According to r2SCAN+rVV10 shifted to the HSE06 gap, C7H14BrNO in P-1 has a principal refractive index at 589 nm (24° from b) of 1.62, a refractive index for 589 nm light polarised at an angle of 36° to the a-axis of 1.65 and a refractive index n for 589 nm light polarised at 29° to the c axis of 1.72.
According to r2SCAN+rVV10 with HSE06 band edges, Se vacancy in InGeSe in R-3m (in the growth that favours it most) has a ΔHf (EF = E_VBM + Eg/2) of 1.29 eV.